Calculated properties

compound, space group, case, functional, remark, result
film of InSbS₃(001) on Tm₂O₂S(011̄1), -, -, r2SCAN+rVV10 with HSE06 band edges, 4f levels left out, valence offset (film less substrate) 0.01 eV; conduction offset (film less substrate) -1.97 eV
PbGa2O5, Cmcm, -, r2SCAN, -, mean Bader charge (Pb) 2.17 e; mean Bader charge (Ga) 2.01 e; mean Bader charge (O) -1.24 e
Ga₅O₇(OH), P6₃mc, conduction electrons, r2SCAN + SOC, -, Seebeck coefficient at 300 K (doping 1e+18 per cm³) -328 μV/K; Seebeck coefficient at 300 K (doping 1e+19 per cm³) -147 μV/K; Seebeck coefficient at 300 K (doping 1e+20 per cm³) -39 μV/K
C₇H₆Cl₂OS, P2₁2₁2₁, -, r2SCAN+rVV10, -, distance to the next valence band 0.00 eV
Ca₂Pt₅P₂, P4/mmm, -, r2SCAN, -, plasma frequency 2.64 eV; rms Fermi velocity 4.07 ×10⁵ m/s; resistivity times mean free path 32.9 ×10⁻¹⁶ Ω m²; lowest plasma frequency 2.61 eV; highest plasma frequency 2.65 eV; resistivity times mean free path along best axis 31.9 ×10⁻¹⁶ Ω m²
Cu₂CdP₈, P1, -, "derived from AMSET without the carriers' screening of phonons (r2SCAN's bands fitted to HSE06's, with spin-orbit coupling), and from the phonons' Boltzmann equation (r2SCAN+rVV10)", -, peak figure of merit with holes at 300 K for the calculated lattice 0.16
ordered AlSI₀.₅Br₀.₅, Cm, -, r2SCAN + SOC, -, valence spin splitting 3 meV; valence spin splitting coefficient α 0.11 eV Å; conduction spin splitting 1 meV
La₄Sn₂O(103) slab, I4/mmm, "top layer La, then Sn", r2SCAN, -, work function 2.33 eV
V14MoRh, P4/mmm, -, r2SCAN, -, net moment 0.10 μB/atom
BaSrLaNbO₆, Cm, -, rev-vdW-DF2, -, volume 15.6 Å³/atom
ThNI, P4/nmm, I vacancy, HSE06, further charges may be stable, transition level above valence band (+1/0) 2.97 eV; transition level below conduction band (+1/0) 0.74 eV; transition level above valence band (0/-1) 3.58 eV; transition level below conduction band (0/-1) 0.13 eV
Nb2Pd4Pt, C2/m, -, r2SCAN, -, permittivity at 633 nm (ε1) 11; permittivity at 633 nm (ε2) 27
ordered Co₂Ge₀.₅Si₀.₅, P4/mmm, -, PBEsol+DMFT, -, largest lasting moment of a d shell in the paramagnet 0.332 μB; largest instantaneous moment of a d shell 1.416 μB; mass enhancement of the quasiparticles 1.637
Pd₆Cu₂Ge, C2/m, -, r2SCAN, -, plasma frequency 4.18 eV; rms Fermi velocity 4.93 ×10⁵ m/s; resistivity times mean free path 15.4 ×10⁻¹⁶ Ω m²; lowest plasma frequency 3.63 eV; highest plasma frequency 4.89 eV; resistivity times mean free path along best axis 11.9 ×10⁻¹⁶ Ω m²
"P-4m2 AlInP2(112) [zincblende (110)] on P-4m2 InGaP2(112) [zincblende (110)], fit 2", -, -, r2SCAN+rVV10 with HSE06 band edges, not checked against measurements, valence offset (film less substrate) -0.28 eV; conduction offset (film less substrate) 0.12 eV
Hf₄PtSi₅, Cm, -, r2SCAN, -, net moment 0.00 μB/atom
Sr₂Ag₆ZnGa, C2/m, -, r2SCAN, -, mean Bader charge (Sr) 1.44 e; mean Bader charge (Ag) -0.48 e; mean Bader charge (Zn) 0.04 e; mean Bader charge (Ga) -0.05 e
3R-CuInO₂, -, "hydrogen interstitial defect (Hᵢ), in the growth that favours it most", r2SCAN with HSE06 band edges, further charges may be stable, formation energy with Fermi level at valence band top (charge +1) 0.52 eV; formation energy with Fermi level at valence band top (charge -1) 4.15 eV
AgSeS, R3m, -, r2SCAN, -, reflectance (450 nm) 13 %; reflectance (550 nm) 28 %; reflectance (633 nm) 41 %; reflectance (650 nm) 43 %
MnZn₂Ga, I4/mmm, -, r2SCAN, -, field gradient Vzz (Mn) -0.35 ×10²¹ V/m²; field gradient's asymmetry (Mn) 0.00; quadrupole coupling size (Mn) 2.82 MHz; highest NQR line (Mn) 0.847 MHz; field gradient Vzz (Zn) -0.75 ×10²¹ V/m²; field gradient's asymmetry (Zn) 0.00
Y8BTe3Se3, R-3m, -, r2SCAN+rVV10, -, field gradient Vzz (B) 0.00 ×10²¹ V/m²; field gradient Vzz (Te) 5.25 ×10²¹ V/m²; field gradient's asymmetry (Te) 0.02; field gradient Vzz (Se) -0.80 ×10²¹ V/m²; field gradient's asymmetry (Se) 0.28
Ti₅Nb₃, Pmm2, -, r2SCAN, -, shear modulus 31.4 GPa; Young's modulus 86.7 GPa; Poisson ratio 0.38; density 6.08 g/cm³; hydrostatic bulk modulus 121 GPa; universal anisotropy index 0.30
YRhSn2, Cmcm, -, r2SCAN, -, theoretical band gap 0.00 eV
FeV(BO₃)₂, P2₁/c, -, spin-polarised G0W0@HSE06 (with PBEsol+U's spin-orbit coupling added), -, splitting of the conduction edge between the spins by G0W0 from HSE06 with spin-orbit coupling 0.00 eV; band gap by G0W0 from HSE06 with spin-orbit coupling 3.40 eV; margin from the conduction edge up to the lowest empty d level by G0W0 from HSE06 with spin-orbit coupling 0.00 eV
Sr₂CaO₃, P3̄m1, -, r2SCAN, -, band edge's slope at 300 K (valence edge at a fixed lattice) 0.30 meV/K; band edge's zero point shift (valence edge at a fixed lattice) 234 meV; band edge's shift at 300 K (valence edge at a fixed lattice) 273 meV
ordered In₀.₇₅Ga₀.₂₅Se₀.₇₅S₀.₂₅, R3m, at 3 GPa, r2SCAN+rVV10, -, theoretical smallest direct gap 0.920 eV
Ga4AlP2BiSb2, Cm, -, r2SCAN, -, mean distance from Sb to its 4 nearest neighbours 2.627 Å; mean distance from Bi to its 4 nearest neighbours 2.691 Å
RuAgCu₂, -, "slab model of the (112̄0) surface, about 8 Å thick, with Mg for the outermost Ag", r2SCAN, doubtful, work function 3.82 eV
Mg₂Ag₅Al, Pbam, -, r2SCAN, -, volume 17.2 Å³/atom
NiPtCuGa, Pmmm, -, r2SCAN, -, electron phonon coupling lambda 0.16; three lowest branches share of lambda 45 %; superconducting temperature 0.00 K; superconducting temperature anisotropic 0.00 K; Sommerfeld coefficient with phonon enhancement 3.0 mJ/(K² mol of formula units); states of both spins at Fermi level 0.28 per eV per atom
ScFeP, Pnma, -, r2SCAN + SOC, -, spin magnetisation 0.54 T
Li₆Si₂O₇, P4̄2₁m, p-type conduction, r2SCAN + SOC, "The holes are so heavy that they may hop rather than move in bands, which the calculation assumes", Seebeck coefficient at 900 K (doping 1e+18 per cm³) 885 μV/K; Seebeck coefficient at 900 K (doping 1e+19 per cm³) 686 μV/K; Seebeck coefficient at 900 K (doping 1e+20 per cm³) 488 μV/K; Seebeck coefficient at 900 K (doping 1e+21 per cm³) 290 μV/K